AgGaO2 (space group I-42d) was studied in r²SCAN, where its total spin moment equals 0.00 μB per formula unit. Within TASK, UHg₂ (space group P6/mmm) (remark: other calculations of this phase find no net moment) is found to have a total spin moment of 3.56 μB per formula unit. CoAl (space group P3m1) was studied in LDA (remark: another spin order may be lower), where its total spin moment equals 1.04 μB per formula unit. Within optB86b-vdW, Lu₄BiO₄I (space group P2/m) is found to have a total spin moment of 0.00 μB per formula unit.